r²SCAN+rVV10 predicts that orthorhombic CuBaF4 (Cmc21, No. 36) has a site magnetic moment (max.) of 0.74 Bohr magnetons, a spontaneous magnetization of 0.00 T and a FM stabilisation energy against the most favourable competing order of -34 meV per magnetic atom.
r2SCAN meta-GGA gives MgMnAu5Zn3 (P63mc) (remark: the magnetic order is undecided) a site magnetic moment (max.) of 4.18 Bohr magnetons, a spontaneous magnetization of 0.30 T, an absolute spin polarisation at the Fermi level of 10 % and a FM stabilisation energy against the most favourable competing order of 2 meV per magnetic atom.
r²SCAN+U gives orthorhombic MgCoTe2O6 (Pmc21, No. 26) a site magnetic moment (max.) of 2.60 Bohr magnetons, a spontaneous magnetization of 0.00 T and a FM stabilisation energy against the most favourable competing order of -1 meV per magnetic atom.
r²SCAN+rVV10 gives orthorhombic IrOF4 (C2221, No. 20) a site magnetic moment (max.) of 0.89 Bohr magnetons, a spontaneous magnetization of 0.00 T and a FM stabilisation energy against the most favourable competing order of -149.8 meV per magnetic atom.